According to DFT (r2SCAN), Cu2RhSn (space group No. 123) has a Fermi-level density of states g(EF) in the presence of SOC of 0.56 per eV per atom.
According to DFT (r2SCAN), the (100) surface of YTi4N6 (space group Cmcm) (ending in YTi4N6 over YTi4N6) has a surface energy σ of 2.41 J m⁻².
According to DD-RSH-CAM, N vacancy in Zn2GaO2N (space group Cmc21) has a (3+/+) thermodynamic transition level above the valence band edge of 1.37 eV and a (3+/+) thermodynamic transition level below the conduction band edge of 2.16 eV.
At the PBEsol+DMFT level, a substitutional tungsten impurity at the hafnium site (W(Hf)) (site 3 of 3) in Hf6VCN6 (space group No. 139) (16.7% W-doped) shows a largest screened d-shell local moment in the paramagnetic phase of 0.497 μ_B and a maximum instantaneous local moment of a d shell of 1.863 μ_B.
According to DFT (r2SCAN), Pt4Au (space group No. 166) has a number of electrons in occupied 5d states per Pt atom of 9.0, a centre of gravity of the occupied Pt 5d states with respect to the Fermi energy of -3.22 eV, a number of electrons in occupied 5d states per Au atom of 9.7 and a centre of gravity of the occupied Au 5d states with respect to the Fermi energy of -4.31 eV.
According to DFT-PBEsol, SrPbLa2CoTe2O12 (space group R3) (remark: doubtful: two programs disagree under PBEsol) has a maximum spin magnetic moment on a single atom of 2.498 μ_B.
At the r²SCAN+rVV10 with HSE06 band edges level, R-3 CaSnO3(10-14) on P-4m2 InGaP2(112) [zincblende (110)] shows a ΔEv (CaSnO3 relative to InGaP2) of -2.87 eV and a ΔEc (CaSnO3 relative to InGaP2) of 0.15 eV.
At the HISS level, Ga substituting for Ge in Hf2GeSb (space group P63/mmc) (1 in 8) shows a N(E) within ~0.4 eV of EF of 0.364 states/eV per atom.
At the DFT (r2SCAN) level, Zr4GaGe7 (space group No. 119) shows a theoretical band gap of 0.00 eV.
At the DFT (r2SCAN) level, LaMg3Ag4 (space group R-3m) shows an interband part of Im ε(ω) at a photon energy of 0.5 eV of 69, an interband part of Im ε(ω) at a photon energy of 0.75 eV of 75, an interband part of Im ε(ω) at a photon energy of 1 eV of 43, an interband part of Im ε(ω) at a photon energy of 1.25 eV of 23, an interband part of Im ε(ω) at a photon energy of 1.5 eV of 18 and an interband part of Im ε(ω) at a photon energy of 2 eV of 13.
According to DFT (r2SCAN), YFeRuGe2 (space group No. 119) has a slope of ln(magnetic moment) vs. ln(volume) of 0.65 and a K of 134 GPa.
According to r²SCAN+rVV10, Mn4Ru2Al3Ga3 (space group No. 139) has a net spin moment of 1.05 μB/atom.